Calculated properties

PrHoAl4 [P6/mmm] was studied in BEEF-vdW, where its conventional cell volume (6 atoms) equals 131.5 Å³.

Within SCAN, hexagonal praseodymium(III) oxide is found to have a unit cell volume of 78.95 Å³, a number of formula units Z of 1 and a volume per atom of 15.79 Å³.

Within r²SCAN, InTi2S4 [Fd-3m] is found to have a unit cell volume of 1154 Å³ and a number of atoms in the cell of 56.

chalcopyrite copper indium diselenide [I-42d] was studied in r²SCAN, where its unit cell volume (16 atoms) equals 393.3 Å³ and its volume per atom equals 24.58 Å³.

ScAu2 [I4/mmm] was studied in GGA-PBE, where its unit cell volume (Z = 2) equals 111.5 Å³ and its volume per atom equals 18.59 Å³.

Within r²SCAN, Hf3O4 [P21/m] is found to have a unit cell volume (42 atoms) of 544.7 Å³.

Within PET-OMat-S (machine-learned potential), Ga5As4P [Imm2] is found to have a unit-cell volume of 463.8 Å³, a number of formula units Z of 2 and a volume per atom of 23.19 Å³.

Within MACE-MPA-0+D3(BJ) (machine-learned potential), HZO [Pc] is found to have a cell volume V (12 atoms) of 136.2 Å³.

IrPtSn2 [P-3m1] was studied in optB86b-vdW, where its unit cell volume (Z = 1) equals 79.96 Å³.

Within r2SCAN+D3(BJ), TiSn2NbSe3S5 [Pm] is found to have a unit cell volume (Z = 1) of 275.1 Å³.

SnPbS4 [I-4] was studied in GGA-PBEsol, where its unit cell volume (12 atoms) equals 328.3 Å³.

KPdF6 [R-3] was studied in r²SCAN, where its cell volume (hexagonal axes) equals 336.0 Å³ and its number of formula units Z equals 3.